DFT results

r2SCAN gives a dilute Cu solute in tetragonal CaIrZn3 (space group P4/nmm, tetragonal) (remark: it replaces Ir) a heat of solution at saturation of 0.08 eV and a change of volume of -3.7 Å³ per solute atom. r2SCAN+rVV10 with HSE06 band edges gives P212121 BaSiO3(001) on C2/m Ca3V2O8(100) a valence offset (film less substrate) of 0.846 eV and a conduction offset (film less substrate) of 2.30 eV. r2SCAN predicts that orthorhombic V3CrIr4 (space group Cmmm, orthorhombic) has a mean field temperature of 823 K, a Curie Weiss temperature of -561 K and a magnon bandwidth of 434 meV. r2SCAN predicts that monoclinic YFeGe2 (space group P2_1/m, monoclinic) has a states at the Fermi level of 0.49 per eV per atom. HSE06 gives CoCrTe2 (space group P21/c) a calculated least direct gap of 0.40 eV. r2SCAN gives Mn4Ni5Zn (space group P4/mmm) a volume of 12.3 Å³/atom. r2SCAN+rVV10 gives trigonal GeAlSbSe (space group P3m1, trigonal) (remark: doubtful) a hole mass (harmonic mean over directions) of 0.231 m_e. r2SCAN gives a (131)-oriented monoclinic Sc5S6 surface (space group C2/m, monoclinic) (terminated by Sc5S6 over Sc5S6) a tensile surface stress averaged over directions of 1.4 N/m. r2SCAN gives matlockite-type CaClF (300 K) a frequency below which heat is carried in 100 nm grains (50%) of 114 cm-1 and a frequency below which heat is carried in 100 nm grains (90%) of 269 cm-1. r2SCAN+rVV10 predicts that monoclinic La6Ir2Se3S (space group C2/m, monoclinic) (remark: metallic, and in good metals electrons carry most of the heat) has a bulk over shear modulus of 2.25, a longitudinal sound speed of 3.92 km/s, a transverse sound speed of 2.07 km/s, a mean sound speed of 2.31 km/s, a Debye temperature of 228 K and a minimum lattice thermal conductivity of 0.49 W/(m K). r2SCAN gives cubic ZrTiCu2 (space group Fm-3m, cubic) a permittivity at 633 nm (ε1) of -2.2 and a permittivity at 633 nm (ε2) of 9.7. r2SCAN shifted to the HSE06 gap+SOC predicts that rhombohedral K3Tl3PbBr8 (space group R-3m, rhombohedral) has a refractive index at long wavelengths of 1.92, an electronic permittivity of 3.68, a refractive index at 589 nm of 1.99, a birefringence at long wavelengths of 0.023, a birefringence at 589 nm of 0.028 and a Abbe number of 16. r2SCAN+rVV10 with HSE06 band edges predicts that osmium diphosphide (010)/indium borate (10-14) has a valence offset (film less substrate) of 1.68 eV and a conduction offset (film less substrate) of -1.71 eV. r2SCAN shifted to the HSE06 gap predicts that tetragonal Na2FeGeS4 (space group I-4, tetragonal) has a refractive index at 589 nm (across c) of 2.24 and a refractive index at 589 nm (along c) of 2.17. HSE06 with spin-orbit coupling where it matters, averaged at 300 K, over all directions gives tetragonal Cd2OSe (space group I-42d, tetragonal) a mean hole mass in HSE06 of 1.15 mₑ. r2SCAN predicts that orthorhombic BaCaGaGe (space group Amm2, orthorhombic) has an electrons per atom (filled shells, Ba 5p) of 6.0, a band centre from the Fermi level (filled shells, Ba 5p) of -13.73 eV, an electrons per atom (filled shells, Ga 4s) of 1.4, a band centre from the Fermi level (filled shells, Ga 4s) of -5.82 eV, an electrons per atom (filled shells, Ga 4p) of 2.8 and a band centre from the Fermi level (filled shells, Ga 4p) of -1.72 eV. r2SCAN predicts that Pd4Pt4Au (space group I4/mmm) has an interband ε2 (3 eV) of 11 and an interband ε2 (5 eV) of 4.5. r2SCAN predicts that trigonal Mo2Al (space group P-3m1, trigonal) has a permittivity at 633 nm (ε1) of 14 and a permittivity at 633 nm (ε2) of 23. r2SCAN+rVV10 predicts that erbium antimonide (100)/Mo3B2(100) has a work of separation of 2.70 J/m², a shortest distance across of 2.41 Å and a contact potential of -0.423 eV. r2SCAN gives HfTaGaC (space group P-3m1) a density of states within about 0.2 eV of the Fermi level of 0.280 states/eV per atom. r2SCAN gives hexagonal Hf4C2SeS (space group P-6m2, hexagonal) a unscreened plasma energy of free electrons of 3.22 eV, a least unscreened plasma energy over polarisations of 2.41 eV, a lowest plasmon of 21.35 eV, a plasmonic quality −ε1/ε2 at 633 nm of 0.24, a sunlight absorbed by an opaque piece of 47 % and a daylight through a 10 nm film of 39 %. r2SCAN+rVV10 gives triclinic AgCu2SbO4 (space group P-1, triclinic) (without spin polarization) a calculated band gap of 0.17 eV. r2SCAN gives monoclinic Na3LiTc2O6 (space group C2/m, monoclinic) a nearest neighbours (Tc–O) of 2.04 Å, a nearest neighbours (Li–O) of 2.14 Å and a nearest neighbours (Na–O) of 2.29 Å. r2SCAN predicts that ZnAlON (space group Pmn21) has a net magnetic moment of 0.00 μB/atom.